| crystal | space group | method | result |
|---|---|---|---|
| monoclinic In$_{3}$Ag$_{2}$La$_{2}$ | C2/m | DFT-r2SCAN | unscreened intraband plasma energy 3.43 eV; unscreened plasma energy (minimum over polarisation directions) 3.10 eV; lowest plasmon energy 11.46 eV; plasmonic figure of merit −ε′/ε″ at 633 nm 0.25; opaque-surface solar absorptance α$_{sol}$ 40 %; fraction of daylight transmitted by a 10-nm-thick film 26 % |
| monoclinic Ga$_{3}$Rh$_{2}$Ba$_{2}$ | C2/m | DFT-r2SCAN | unscreened intraband plasma energy 3.24 eV; unscreened plasma energy (minimum over polarisation directions) 2.70 eV; lowest plasmon energy 10.89 eV; plasmonic figure of merit −ε′/ε″ at 633 nm 0.02; opaque-surface solar absorptance α$_{sol}$ 46 %; fraction of daylight transmitted by a 10-nm-thick film 32 % |
| La8PdAg2 | C2/m | DFT-r2SCAN | unscreened intraband plasma energy 2.32 eV; unscreened plasma energy (minimum over polarisation directions) 2.09 eV; lowest plasmon energy 11.00 eV; plasmonic figure of merit −ε′/ε″ at 633 nm 0.62; opaque-surface solar absorptance α$_{sol}$ 34 %; fraction of daylight transmitted by a 10-nm-thick film 25 % |
| rhombohedral InPt$_{6}$La$_{2}$B | R$\bar{3}$m | DFT-r2SCAN | unscreened intraband plasma energy 2.05 eV; unscreened plasma energy (minimum over polarisation directions) 1.90 eV; lowest plasmon energy 12.32 eV; opaque-surface solar absorptance α$_{sol}$ 44 %; fraction of daylight transmitted by a 10-nm-thick film 27 %; hyperbolic spectral bandwidth Δ(ħω) 0.00 eV |